DFT results

We ran HSE06 on monoclinic IrPdSb4 (P21/c, #14) and found that its calculated electronic band gap is 0.00 eV. When rhombohedral NaAmS2 (R-3m, #166) is calculated with r²SCAN, the electric field gradient V_zz at Na is -0.07 ×10²¹ V/m², the η_Q(Na) is 0.00, the Na NQCC (absolute value) is 0.179 MHz, the Na NQR frequency ν_NQR (highest line) is 0.090 MHz, the electric field gradient V_zz at S is 0.92 ×10²¹ V/m² and the η_Q(S) is 0.00.